Calculated properties

crystal  symmetry  system  experiment  theory  remark  result
MgZn2P2  P-3m1  -  -  r2SCAN  -  magnetization M 0.00 μB per atom
K7O2I3  Cmmm  -  -  r²SCAN+rVV10 shifted to the HSE06 gap  -  computed optical absorption onset relative to Eg 0.27 eV; direct-transition absorption onset at α = 10 × 10⁴ cm⁻¹ 5.16 eV; linear absorption coefficient (direct transitions, 589 nm) 0.00 per μm; ideal solar cell efficiency for a 0.5 μm thick absorber with direct absorption only 9.8 %
RbMgPuCl6  P-31c  -  -  r²SCAN+rVV10  -  Pu-projected spin moment magnitude from a calculation with spin-orbit coupling 4.55 μB; net spin magnetisation including spin-orbit coupling 4.86 μB per formula unit
K3HoSi2O7  P63/mcm  -  -  r2SCAN  -  density-of-states mass of conduction electrons 0.57 m0; effective density of states for electrons at room temperature 1.1e+19 cm⁻³; energy of the next conduction band above the lowest one 0.54 eV; effective mass of a hole (m*h) 2.2 m0; density of states effective mass of holes 2.5 m0; effective density of states in the valence band at room temperature 9.8e+19 cm⁻³
CuZn2MnSe4  I-42m  -  -  r2SCAN  without LO-TO splitting  highest Γ-point phonon frequency 237 cm^-1
MnNi5Rh4  C2/m  -  -  r2SCAN  -  site-projected magnetic moment of Mn 3.66 μB
GeSbSe3  R-3  -  -  LDA  -  lowest ω_opt(Γ) (< 0 if imaginary) 43.18 cm^-1
W3RuIr2(101) slab  P4/mmm  8.0 Å thick layer  -  r²SCAN+SOC  -  vacuum work function 4.67 eV
PbGeI4  C2/m  -  -  r²SCAN+rVV10 shifted to the HSE06 gap  -  n(589 nm) for E ⊥ bc 2.76; refractive index n along [010] at λ = 589 nm 2.87; refractive index nc at 589 nm 2.89
melt-quenched amorphous 81.8Ta2O5–18.2TiO2 (mol%)  -  -  -  r²SCAN+rVV10  a learned potential made the glass; this method failed its lab check; its conductivities tend to be low  Allen-Feldman thermal conductivity at room temperature 0.674 W m-1 K-1; thermal diffusivity at room temperature 0.306 mm²/s
Ca2Rh2ZnAl  Ibam  -  -  r2SCAN  -  Ca 3d contribution to N(EF) in states per eV per Ca atom 0.30; Rh 4d contribution to N(EF) in states per eV per Rh atom 0.33; Zn 3d contribution to N(EF) in states per eV per Zn atom 0.010; Al 3p contribution to N(EF) in states per eV per Al atom 0.36
CeNi2P2  I4/mmm  -1.6% biaxial strain in the (100) plane  -  PET-OMat-S (machine-learned potential)  -  average volume per atom 14.3 Å³/atom
Mg2ZnO3(010) slab  Cmmm  12.7 Å thick layer  -  HSE06  -  computed E_gap 3.18 eV
ordered PbZr0.5Ti0.5O3  R3m  Co interstitial (Co_i)  -  HSE06  further charges may be stable  (4+/3+) charge transition level above the VBM 0.17 eV; (4+/3+) charge transition level below the CBM 3.72 eV; (3+/2+) charge transition level above the VBM 1.24 eV; (3+/2+) charge transition level below the CBM 2.66 eV; (2+/1+) charge transition level above the VBM 2.47 eV; (2+/1+) charge transition level below the CBM 1.43 eV
ThIr2Zn2  P4/mmm  -  -  r2SCAN  -  reflectance (λ = 450 nm) 51 %; reflectance (λ = 550 nm) 62 %; reflectance (λ = 633 nm) 60 %; reflectance (λ = 650 nm) 59 %
Ti2TeSe6  C2/m  absolute temperature 300 K  -  r²SCAN+rVV10  -  median velocity of phonons carrying heat along the worst-conducting direction 1.6 km s⁻¹; median phonon lifetime (heat-carrying modes, minimum-κ direction) 44 ps
CaAu2F12  C2  holes in the valence band  -  HSE06+SOC  The holes are so heavy that they may hop rather than move in bands, which the calculation assumes  maximum PF/τ at room temperature 4.9 ×10¹⁰ W/(m K² s); maximum PF/τ at 600 K 3.9 ×10¹⁰ W/(m K² s); maximum PF/τ at 900 K 3.1 ×10¹⁰ W/(m K² s)
BeSe  P42/mnm  at 300 K  -  r2SCAN  -  lattice thermal conductivity along the a axis 32 W m-1 K-1; b-direction phonon thermal conductivity kph 32 W m-1 K-1; κ_lat (c axis) 55 W m-1 K-1
PtGeSe  Pca21  -  density = 10.57 g/cm³ (X-ray density)  r2SCAN  -  G 77.2 GPa; E-modulus 194 GPa; Poisson coefficient 0.26; density ρ 10.3 g/cm³; bulk modulus under hydrostatic loading 134 GPa; universal anisotropic index 0.26
BaTi5O11  P21/c  Ba vacancy (V_Ba)  -  r²SCAN with HSE06 band edges  further charges may be stable  no-phonon line energy for electron trapping by the defect in charge state +2 2.88 eV; Franck-Condon shift dFC for capture of an electron by a center of charge +2 1.87 eV; 300 K emission peak width (FWHM) for capture of a CBM electron by the +2 charge state 0.89 eV
ZrSe2(0001) slab  R-3m  Se termination above Zr  -  r²SCAN+rVV10  -  specific surface energy 0.14 J/m^2
Ba2NiFe10Sn2O22  P-3m1  -  -  r²SCAN+U  -  density-of-states mass of conduction electrons 4.7 m0; effective density of states for electrons at room temperature 2.5e+20 cm⁻³; energy separation to the next conduction band of the same spin 0.00 eV; separation between the spin-up and spin-down conduction band minima 0.55 eV; effective mass of a hole (m*h) 2.8 m0; density of states effective mass of holes 3.6 m0
CuMgPt2O6  Cmmm  -  -  r2SCAN  -  G 62.5 GPa; E-modulus 170 GPa; Poisson coefficient 0.36; density ρ 8.80 g/cm³; bulk modulus under hydrostatic loading 205 GPa; universal anisotropic index 2.9
BaIBr  Pnma  -  -  r²SCAN+rVV10  -  magnetization M 0.00 μB per atom